Conduction electrons in Ge3(PO4)F3 (P1) was studied in r2SCAN + spin-orbit coupling, where its Seebeck coefficient at 900 K and a carrier concentration of 1e+18 cm⁻³ equals -762 μV/K, its Seebeck coefficient at 900 K and a carrier concentration of 1e+19 cm⁻³ equals -564 μV/K, its Seebeck coefficient at 900 K and a carrier concentration of 1e+20 cm⁻³ equals -366 μV/K and its Seebeck coefficient at 900 K and a carrier concentration of 1e+21 cm⁻³ equals -174 μV/K.
Rb3PbCl5 (Pnma) was studied in r2SCAN+rVV10, where its phonon free energy F_ph(50 K) equals 18 meV per atom, its phonon free energy F_ph(100 K) equals 10 meV per atom, its phonon free energy F_ph(200 K) equals -19 meV per atom, its phonon free energy F_ph(298 K) equals -61 meV per atom, its phonon free energy F_ph(600 K) equals -233 meV per atom and its phonon free energy F_ph(1000 K) equals -521 meV per atom.
Within r²SCAN, Nb3Ru3Ir2 (Pmmm) is found to have a shear modulus of 107 GPa, a tensile modulus of 285 GPa, a Poisson's ratio ν of 0.33, a theoretical density of 13.1 g cm⁻³, an incompressibility K of 276 GPa and an A^U of 0.62.
The (331) surface of ordered Cs0.5Li0.5Sn (Fd-3m) was studied in r²SCAN (remark: may be polar), where its E_surf equals 0.36 J m⁻².
Ag3AuGeSb3 (P4/mmm) was studied in PET-OMat-S (machine-learned potential), where its E_f equals 0.19 eV/atom.
Co substituting for Ta in M-yttrium tantalate (C2/c) was studied in r2SCAN with HSE06 band edges, where its (-1/-2) thermodynamic transition level above the valence band edge equals 2.45 eV, its (-1/-2) thermodynamic transition level below the conduction band edge equals 3.26 eV, its (-2/-3) thermodynamic transition level above the valence band edge equals 3.62 eV and its (-2/-3) thermodynamic transition level below the conduction band edge equals 2.09 eV.
CdS (P42/mnm) (-1.2% uniaxial strain along [110]) was studied in r2SCAN+D4, where its calculated E_gap equals 1.72 eV. Measurements on unstrained CdS (P63mc) find a band gap of 2.4 eV (295 K).
Within r²SCAN, Sc3Pt2Zn (P-3m1) is found to have an interband ε_2 at 0.5 eV of 56, an interband ε_2 at 0.75 eV of 38, an interband ε_2 at 1 eV of 28, an interband ε_2 at 1.25 eV of 24, an interband ε_2 at 1.5 eV of 13 and an interband ε_2 at 2 eV of 7.7.